When orthorhombic Y₃MgAgAu₂In₂ in Amm2, No. 38 is calculated with DFT-r2SCAN, the shear modulus is 38.6 GPa, the Young's modulus is 100 GPa, the Poisson ratio is 0.30, the density is 8.27 g/cm³, the hydrostatic bulk modulus is 82.5 GPa and the universal anisotropy index is 0.93.

We ran DFT-r2SCAN on monoclinic YbTaO₄ in C2/c, No. 15 and found that its bulk modulus is 169 GPa.

We ran DFT-r2SCAN on orthorhombic Ba₂Pt₅Ga₄ in Fmmm, No. 69 and found that its electrons per atom (filled shells, Ba 5p) is 5.9, its band centre from the Fermi level (filled shells, Ba 5p) is -13.58 eV, its electrons per atom (filled shells, Pt 5d) is 9.1, its band centre from the Fermi level (filled shells, Pt 5d) is -3.57 eV, its electrons per atom (filled shells, Ga 4s) is 1.3 and its band centre from the Fermi level (filled shells, Ga 4s) is -6.85 eV.

We ran DFT-r2SCAN on cubic Ni₂ZnIn in Fm3̄m, No. 225 and found that its permittivity at 633 nm (ε1) is -4.8 and its permittivity at 633 nm (ε2) is 9.8.

We ran PET-OMat-S (machine-learned potential) on orthorhombic Mg₃Y₂CuAu in Amm2, No. 38 and found that its shear modulus (Hill average) is 16.84 GPa, its Young's modulus (Hill average) is 45.37 GPa, its highest zone-centre vibration of the computed cell is 229.9 cm⁻¹, its energy of mixing from Mg3Y2Cu2 and Mg3Y2Au2 in the Cmmm structure is -3.592 meV/atom, its Poisson's ratio (Hill average) is 0.347 and its longitudinal speed of sound in a polycrystal is 3.725 km/s.

We ran DFT-r2SCAN on Bi2O2S in I4/mmm and found that its field gradient Vzz (Bi) is -16.6 ×10²¹ V/m², its field gradient's asymmetry (Bi) is 0.00, its quadrupole coupling size (Bi) is 169 MHz, its highest NQR line (Bi) is 28.1 MHz, its field gradient Vzz (O) is 0.69 ×10²¹ V/m² and its field gradient's asymmetry (O) is 0.00.

We ran HSE06 with spin–orbit coupling on monoclinic Sr₂ZnPN in P2₁/m, No. 11 and found that its undoped conductivity over relaxation time (best conducting, 900 K) is 0.00085 ×10¹⁸ per Ω m s, its undoped conductivity over relaxation time (second, 900 K) is 0.00019 ×10¹⁸ per Ω m s and its undoped conductivity over relaxation time (third, 900 K) is 9.7e-05 ×10¹⁸ per Ω m s.

We ran r2SCAN+rVV10 on tetragonal Rb₂OsBr₆ in I4/mmm, No. 139 and found that its nearest neighbours (Os–Br) is 2.46 Å and its nearest neighbours (Rb–Br) is 3.62 Å.

We ran HISS on Cu2InGaTe2Se2 in P1 and found that its calculated band gap is 1.6 eV.

When benavidesite (Pb₄MnSb₆S₁₄) is calculated with DFT-r2SCAN, the nearest neighbours (Mn–S) is 2.44 Å, the nearest neighbours (Sb–S) is 2.45 Å and the nearest neighbours (Pb–S) is 2.88 Å.

When orthorhombic AgAuCuVTe₄ in P222, No. 16 is calculated with DFT-HSE06, the formation energy is -0.3 eV per atom.

When Cs3NaPb4 in Cmcm is calculated with DFT-HSE06, the calculated band gap is 0.9 eV.

We ran DFT-r2SCAN on the (001) surface of LaNbO4 in I41/a and found that its surface energy is 0.8 J/m².

When orthorhombic CuCdVO₄ in Cmcm, No. 63 is calculated with DFT-r2SCAN, the highest phonon frequency is 871 cm-1, the highest longitudinal phonon frequency at gamma is 870 cm-1, the mean phonon frequency is 326 cm-1, the Debye temperature of the mean phonon frequency is 626 K, the widest phonon gap is 192 cm-1 and the zero point energy is 60.7 meV/atom.

We ran DFT-r2SCAN on monoclinic Ni₆RhPt₃ in P2₁/m, No. 11 and found that its field gradient Vzz (Rh) is -1.16 ×10²¹ V/m².

When monoclinic ordered Na₀.₅Li₀.₅VO₃ in C2/c, No. 15 is calculated with DFT-r2SCAN, the magnetic moment is 0.0 μB per atom.

We ran DFT-r2SCAN on orthorhombic VIr in Cmmm, No. 65 and found that its interband ε2 (0.5 eV) is 74, its interband ε2 (0.75 eV) is 52, its interband ε2 (1 eV) is 57, its interband ε2 (1.25 eV) is 41, its interband ε2 (1.5 eV) is 41 and its interband ε2 (2 eV) is 39.

We ran r2SCAN+rVV10 on orthorhombic C₂H₃Cl₃ in Pnma, No. 62 and found that its electrons per atom (filled shells, C 2p) is 3.0, its electrons per atom (filled shells, H 1s) is 0.6, its band centre from the valence band top (filled shells, H 1s) is -3.71 eV, its electrons per atom (filled shells, Cl 3p) is 5.1 and its band centre from the valence band top (filled shells, Cl 3p) is -1.69 eV.

In experiments on FeB (Pnma), the band gap is 0 eV (a metal, no gap). When orthorhombic FeB in Cmcm, No. 63 (u: 6.6, double counting: fixed, bands: r2scan, kelvin: 600) is calculated with r2SCAN+DMFT at 600 K with U = 6.6 eV and a fixed double counting, paramagnetic, the paramagnet's gap by DMFT is 0.0 eV, the paramagnet's largest lasting local moment along one axis by DMFT is 0.86 μB and the largest instantaneous local moment along one axis by DMFT is 1.87 μB.

We ran r2SCAN+rVV10 and r2SCAN on orthorhombic BaCaCdSb₂ in Cmc2₁, No. 36 and found that its elastic constant (C11) is 88.2 GPa, its elastic constant (C12) is 35.6 GPa, its elastic constant (C13) is 19.1 GPa, its elastic constant (C22) is 70.1 GPa, its elastic constant (C23) is 16.1 GPa and its elastic constant (C33) is 63.1 GPa.

When monoclinic CaVSi₂O₆ in C2/c, No. 15 is calculated with r2SCAN+U shifted to the HSE06 gap, the refractive index at long wavelengths is 1.75, the electronic permittivity is 3.06, the refractive index at 589 nm is 1.77, the birefringence at long wavelengths is 0.037, the birefringence at 589 nm is 0.040 and the Abbe number is 49.

When tetragonal MgZr₃Cu₄ in I4/mmm, No. 139 is calculated with DFT-r2SCAN, the field gradient Vzz (Mg) is 0.22 ×10²¹ V/m², the field gradient's asymmetry (Mg) is 0.00, the quadrupole coupling size (Mg) is 1.04 MHz, the highest NQR line (Mg) is 0.313 MHz, the field gradient Vzz (Cu) is 1.13 ×10²¹ V/m² and the field gradient's asymmetry (Cu) is 0.15.

When Zn2GeAs3 in Cm is calculated with MACE-MPA-0 (machine-learned potential), the formation energy is -0.1 eV per atom.

When monoclinic La₃Pt₂Ga₄ in C2/m, No. 12 is calculated with DFT-r2SCAN, the absorption of a small sphere in water (400 to 700 nm) is 17 μm²/μm³ and the absorption of a small sphere in water (700 to 1350 nm) is 4.5 μm²/μm³.

When cubic Ho₃Au₃Sb₄ in I4̄3d, No. 220 (at 600 K) is calculated with DFT-r2SCAN, the lattice thermal conductivity is 0.67 W/(m K), the isotopically pure lattice thermal conductivity is 0.68 W/(m K), the lattice thermal conductivity in 100 nm grains is 0.53 W/(m K), the lattice thermal diffusivity is 0.39 mm²/s, the isochoric heat capacity is 1.72 MJ/(m³ K) and the heat capacity weighted anharmonic linewidth percent of frequency is 3.7.

When Bi2CuO4 (P4/ncc) is measured, the band gap is 1.48 eV. We ran DFT-HSE06 on kusachiite (Bi₂CuO₄) (remark: not the ground state) and found that its calculated band gap is 2.5 eV.

When Sr2AgAu4Ge3 in P-4m2 is calculated with DFT-r2SCAN, the formation energy is -0.5 eV per atom.

We ran r2SCAN with HSE06 band edges on a Mg antisite on the Pt site in rhombohedral Sr₃MgPtO₆ in R3̄c, No. 167 (remark: further charges may be stable) and found that its unpaired electrons (charge 0) is 0.00, its unpaired electrons (charge -1) is 1 and its unpaired electrons (charge -2) is 0.00.

When triclinic C₂₂H₁₈CuN₂O₁₈Yb₂ in P1̄, No. 2 is calculated with r2SCAN+rVV10, the elastic constant (C44) is 11.5 GPa, the elastic constant (C55) is 17.5 GPa, the elastic constant (C66) is 14.8 GPa, the elastic constant (C14) is -0.6 GPa, the elastic constant (C15) is 11.9 GPa and the elastic constant (C16) is 6.6 GPa.

When monoclinic ordered Mg₀.₂₅Zn₀.₅Cd₀.₂₅Te₀.₂₅S₀.₂₅Se₀.₅ in Pm, No. 6 is calculated with MS2 (remark: doubtful: it includes the strain energy of another functional's geometry), the energy of mixing from MgZn2CdS2Se2 and MgZn2CdTe2Se2 in the Pm structure is 22.03 meV/atom.

We ran DFT-r2SCAN on monoclinic SrPd₃Sb₂ in C2/m, No. 12 and found that its plasma frequency is 2.92 eV, its rms Fermi velocity is 3.91 ×10⁵ m/s, its resistivity times mean free path is 24.4 ×10⁻¹⁶ Ω m², its lowest plasma frequency is 2.44 eV, its highest plasma frequency is 3.57 eV and its resistivity times mean free path along best axis is 17.7 ×10⁻¹⁶ Ω m².

When trigonal MnPtI₆ in P3̄1m, No. 162 is calculated with r2SCAN+U+rVV10, the sizes of spin moments (with spin-orbit coupling, Mn) is 4.57 μB.